DFT results

| Formula | Space group | Theory | Electron mass (in the ab plane) [m_e] | Electron mass (along c) [m_e] |
|---|---|---|---|---|
| In$_{2}$Mg$_{2}$Se$_{4}$S | P-3m1 | r2SCAN+rVV10 | 0.16 | 0.19 |